Computed values

- tetragonal Pt2Si(112)/hexagonal ZnO(11-20) junction: r2SCAN+rVV10 (remark: this method failed a lab check: work of separation) work of separation 1.56 J/m²